First-principles data

compound & symmetry & functional & calculated difference between the minimum direct gap and the fundamental gap with the TASK functional [eV] \\
\hline
Zr2GeWN6 & #146 & TASK & 0.20 \\
RbBaBeF5 & #156 & TASK & 0.00 \\
ZnAl2Ir2O7 & R3m & TASK & 0.14 \\
GaF2 & #36 & TASK & 0.29 \\
CsSrBr3 & Pnma & TASK & 0.03 \\
LiSi2N3 & #36 & TASK & 0.47 \\
Ra2YAuO6 & #225 & TASK & 0.00 \\